With HSE06, we obtain for Cs2RbLaF6 (Fm-3m) a unit-cell volume (40 atoms) of 1006 Å³ and a volume per atom of 25.16 Å³. Calculations on CsAgO (I4/mmm) with PBEsol yield a unit-cell volume of 630.9 Å³ and a number of formula units Z of 8. Calculations on Ti₃Nb (Pmmn) with PBEsol yield a unit-cell volume of 134.7 Å³ and a number of formula units Z of 2. Calculations on Sr₂Ag₄Si₃ (I4̄m2) with PET-OMat-S (machine-learned potential) yield a unit-cell volume of 407.3 Å³ and a number of formula units Z of 2. Calculations on needle-like strontium hafnium selenide (Pnma) with r2SCAN+D3 yield a unit-cell volume (20 atoms) of 508.0 Å³ and a volume per atom of 25.40 Å³. With r2SCAN+rVV10, we obtain for Lu2Te3 (Fddd) a unit-cell volume of 2601 Å³ and a number of formula units Z of 16. With r2SCAN, we obtain for Ga₃PAs₂ (P3̄m1) a unit-cell volume (Z = 1) of 109.0 Å³. With MACE-MPA-0 (machine-learned potential), we obtain for SmCoSi (P4/nmm) a unit-cell volume of 111.5 Å³, a number of formula units Z of 2 and a volume per atom of 18.59 Å³. With LDA, we obtain for hcp Li (P63/mmc) a unit-cell volume (2 atoms) of 38.25 Å³. With r2SCAN+rVV10, we obtain for CuAuAsP₃ (P1̄) a unit-cell volume (12 atoms) of 213.7 Å³. With rVV10, we obtain for Ga7AlS8 (P3m1) a unit-cell volume of 357.8 Å³ and a number of formula units Z of 1. With SevenNet-l3i5 (machine-learned potential), we obtain for Na₂MgZrSe₄ (P2/m) a unit-cell volume (8 atoms) of 188.4 Å³. With r2SCAN+rVV10, we obtain for Rb₃Cr₂PuSe₆ (C2/m) a unit-cell volume of 640.6 Å³, a number of atoms in the cell of 24 and a volume per atom of 26.69 Å³. Calculations on InGaSe2 (P-6m2) with PBE+D3(BJ) yield a unit-cell volume of 213.8 Å³, a number of formula units Z of 2 and a volume per atom of 26.73 Å³. With HSE06+D3, we obtain for anti-CdI2-type tantalum hemicarbide a unit-cell volume of 39.90 Å³ and a number of formula units Z of 1. Calculations on Sr(N3)2 (Fddd) with revPBE+D3 yield a unit-cell volume (Z = 8) of 859.0 Å³. Calculations on La₆O₈Se (R3̄) with r2SCAN yield a unit-cell volume (hexagonal axes) of 822.6 Å³ and a number of atoms in the cell of 45. Calculations on CuAlSeS (I212121) with HSE06+D3 yield a unit-cell volume of 310.4 Å³, a number of formula units Z of 4 and a volume per atom of 19.40 Å³. With r2SCANh, we obtain for KNa(NO₃)₂ (Pc) a unit-cell volume of 277.4 Å³ and a number of formula units Z of 2. With PBE, we obtain for Mn₃NiP₂ (Pmc2₁) a unit-cell volume (Z = 2) of 138.6 Å³. Calculations on CuPt-ordered InAlP2 (R3m) with PBE yield a unit-cell volume (hexagonal axes, 12 atoms) of 282.0 Å³. Calculations on Tl₂ZnTe₂ (C2/c) with r2SCAN+rVV10 yield a unit-cell volume (20 atoms) of 643.8 Å³. With vdW-DF-cx, we obtain for orthorhombic nickel germanide (Pnma) a unit-cell volume (Z = 4) of 107.2 Å³. Calculations on NiPd (R-3m) with PBE yield a unit-cell volume (hexagonal axes, 6 atoms) of 80.16 Å³. With PBEsol, we obtain for ZrVB₄ (P6/mmm) a unit-cell volume (Z = 1) of 53.05 Å³ and a volume per atom of 8.841 Å³. Calculations on Be₂PN₃ (Imm2) with PBE yield a unit-cell volume of 94.80 Å³ and a number of formula units Z of 2. Calculations on BeHg₃Zn₂S₆ (Cm) with r2SCAN yield a unit-cell volume (24 atoms) of 521.5 Å³ and a volume per atom of 21.73 Å³. Calculations on InGa2AlSe6 (R3) with PBEsol yield a unit-cell volume (hexagonal axes) of 661.5 Å³ and a number of atoms in the cell of 30. With r2SCAN+rVV10, we obtain for BaTe₃S₆ (Cmc2₁) a unit-cell volume (40 atoms) of 1087 Å³ and a volume per atom of 27.17 Å³. With HSE06, we obtain for Cs₃Bi₃Te₂SSe₃ (Cm) a unit-cell volume (Z = 2) of 864.5 Å³. Calculations on In₄AsPSb₂ (I4̄) with CAM-B3LYP yield a unit-cell volume of 488.6 Å³, a number of formula units Z of 2 and a volume per atom of 30.54 Å³. Calculations on HfMoSi (Pnma) with r2SCAN yield a unit-cell volume (12 atoms) of 197.2 Å³.